Simulation summary

r2SCAN meta-GGA predicts that Yb3AgO6 in P-1, no. 2 has an energy above hull of 0.0 meV/atom, a cohesive energy of 5.24 eV/atom, a density of 9.31 g/cm³ and a formation energy with spin-orbit coupling of -2.681 eV/atom. HSE06 hybrid DFT predicts that Al6BAs7 in R3m (+0.75% biaxial strain in the (0001) plane) has a strain normal to the (0001) plane of -0.352 %. r2SCAN+U+rVV10 predicts that KFe2PdI8 in P-1, no. 2 has a field gradient Vzz (K) of -1.33 ×10²¹ V/m², a field gradient's asymmetry (K) of 0.29, a quadrupole coupling size (K) of 1.94 MHz, a highest NQR line (K) of 0.984 MHz, a field gradient Vzz (Fe) of 16.7 ×10²¹ V/m² and a field gradient's asymmetry (Fe) of 0.15. r2SCAN meta-GGA predicts that ZrCr5P3(1 0 -1) in P21/m, no. 11 (Zr termination above 2 Cr) has a tensile surface stress averaged over directions of -0.6 N/m. r2SCAN meta-GGA gives SrPtIn2 in Cmcm, no. 63 an electrons per atom (filled shells, Pt 5d) of 9.2, a band centre from the Fermi level (filled shells, Pt 5d) of -3.27 eV, an electrons per atom (filled shells, In 5s) of 1.3, a band centre from the Fermi level (filled shells, In 5s) of -5.67 eV, an electrons per atom (filled shells, In 5p) of 2.3 and a band centre from the Fermi level (filled shells, In 5p) of -2.78 eV. PET-MAD-S 1.6 (machine-learned potential) predicts that Li4HF3 in Pm-3m (+2.25% shear strain between [110] and [001]) has an energy relative to the unstrained cell of 0.734 meV/atom and a shear stress of 1.335 GPa. r2SCAN meta-GGA gives Sc3PdZn3Ge2 in P-62m, no. 189 an energy of formation of -0.77 eV per atom. r2SCAN meta-GGA gives ScZr2Au3 in Cmmm, no. 65 a shear modulus of 31.5 GPa, a Young's modulus of 87.4 GPa, a Poisson ratio of 0.39, a density of 11.4 g/cm³, a hydrostatic bulk modulus of 130 GPa and a universal anisotropy index of 0.22. r2SCAN meta-GGA predicts that Li3Tl3PdO8 in R-3m, no. 166 has a hole mass (in the ab plane) of 2.6 m_e and a hole mass (along c) of 2.2 m_e. HSE06 hybrid DFT gives Cu4Mo5O17 in P-1, no. 2 a calculated band gap of 1.67 eV. r2SCAN + spin-orbit coupling gives MnZnGa2 in P4/mmm a magnetic anisotropy constant of -0.090 MJ/m³ and a magnetic anisotropy energy of -0.033 meV per magnetic atom. r2SCAN meta-GGA predicts that Ti6PtTe2 in P-62m has a permittivity at 633 nm (ε1) of -3.1 and a permittivity at 633 nm (ε2) of 23. DFT (PBEsol) predicts that KNaCa2Cl2Br4 in Amm2, no. 38 (remark: without LO-TO splitting) has a top optical phonon of 236 cm⁻¹. r2SCAN meta-GGA gives NbRh5Si in P4/mmm, no. 123 a calculated band gap of 0.00 eV. r2SCAN+rVV10 predicts that CuH3IO6·H2O in P212121 has an energy above hull of 27 meV/atom, a cohesive energy of 3.42 eV/atom, a density of 4.01 g/cm³ and a formation energy with spin-orbit coupling of -0.752 eV/atom. GFN1-xTB (tight binding) predicts that B4NPAs2 in P-4m2, no. 115 has a lowest optical phonon at the zone centre (negative if imaginary) of -112.8 cm⁻¹.